- Y2AgGa (P4/mmm): PBE cell volume 94.27 Å³, number of atoms in the cell 4
- Cs3TlIn2O6 (C2/m): MACE-MPA-0+D3(BJ) (machine-learned potential) cell volume 424.8 Å³, number of atoms in the cell 24, volume per atom 17.70 Å³